Computed values

formula  symmetry  theory  refractive indices for light polarised (across c)  refractive indices for light polarised (along c)
ordered Mg0.5Hg0.5S  P3m1, No. 156  DFT (r2SCAN)  2.424  2.332